Computed values

When orthorhombic La2Pd5Ga3 [No. 72] is calculated with r²SCAN, the E_hull is 21 meV atom⁻¹, the cohesion energy is 4.53 eV per atom, the DOS at E_F is 0.54 per eV per atom, the bare Sommerfeld coefficient is 12.6 mJ/(mol K²) and the calculated density is 8.74 g/cc.
We ran r²SCAN on ZrTi4N2 [R-3m] and found that its E_hull is 102 meV atom⁻¹, its cohesion energy is 6.01 eV per atom, its DOS at E_F is 0.93 per eV per atom, its bare Sommerfeld coefficient is 15.26 mJ/(mol K²) and its calculated density is 5.29 g/cc.
We ran r²SCAN on LaCu2Al9 [I41/amd] and found that its E_hull is 49 meV atom⁻¹, its cohesion energy is 3.90 eV per atom, its DOS at E_F is 0.44 per eV per atom, its bare Sommerfeld coefficient is 12.4 mJ/(mol K²) and its calculated density is 4.19 g/cc.
We ran r²SCAN+U on trigonal MgMnAsO6 [No. 163] and found that its phonon entropy at 50 K is 4.5 J/(mol K), its phonon entropy at 100 K is 24.3 J/(mol K), its phonon entropy at 200 K is 80.1 J/(mol K), its phonon entropy at 298 K is 136.8 J/(mol K), its phonon entropy at 600 K is 267.3 J/(mol K) and its phonon entropy at 1000 K is 375.3 J/(mol K).
We ran r²SCAN on Sc3Pd2Ag3 [P-62m] and found that its E_hull is 29 meV atom⁻¹, its cohesion energy is 4.15 eV per atom, its DOS at E_F is 0.74 per eV per atom, its bare Sommerfeld coefficient is 13.84 mJ/(mol K²) and its calculated density is 7.43 g/cc.
We ran r²SCAN on MgNi2Sn [Fm-3m] and found that its phonon entropy at 50 K is 13.2 J/(mol K), its phonon entropy at 100 K is 44.8 J/(mol K), its phonon entropy at 200 K is 97.6 J/(mol K), its phonon entropy at 298 K is 133.6 J/(mol K), its phonon entropy at 600 K is 200.8 J/(mol K) and its phonon entropy at 1000 K is 251.2 J/(mol K).
We ran r²SCAN on amorphous Ni66Si27P7 (remark: a learned potential made the glass; some cells are partly ordered) and found that its electronic density of states at the Fermi energy is 0.43 per eV per atom and its γ_band is 1.2 ×10⁻⁴ k_B/K per atom.
We ran r²SCAN on orthorhombic ScTi2Pt2In3 [No. 38] and found that its E_hull is 14 meV atom⁻¹, its cohesion energy is 4.73 eV per atom, its DOS at E_F is 0.47 per eV per atom, its bare Sommerfeld coefficient is 8.96 mJ/(mol K²), its calculated density is 9.66 g/cc and its formation energy E_f calculated with spin–orbit coupling (SOC) is -0.728 eV per atom.
We ran r²SCAN on tetragonal YRh2PtB [No. 123] and found that its E_hull is 0.0 meV atom⁻¹, its cohesion energy is 6.28 eV per atom, its DOS at E_F is 0.04 per eV per atom, its bare Sommerfeld coefficient is 0.45 mJ/(mol K²), its calculated density is 11.15 g/cc and its formation energy E_f calculated with spin–orbit coupling (SOC) is -0.887 eV per atom.
When Pu2HCl3 [C2/m] is calculated with r²SCAN, the cohesion energy is 3.96 eV per atom, the DOS at E_F is 0.61 per eV per atom, the bare Sommerfeld coefficient is 8.58 mJ/(mol K²), the calculated density is 6.75 g/cc and the formation energy E_f calculated with spin–orbit coupling (SOC) is -1.768 eV per atom.
We ran PBEsol+DMFT on orthorhombic CoPdNi5 [No. 44] and found that its electronic specific heat coefficient C_el/T is 181.09 mJ/(mol K²).
We ran r²SCAN on orthorhombic Cu2ZrSi [No. 63] and found that its E_hull is 81 meV atom⁻¹, its cohesion energy is 4.99 eV per atom, its DOS at E_F is 0.33 per eV per atom, its bare Sommerfeld coefficient is 3.12 mJ/(mol K²) and its calculated density is 7.05 g/cc.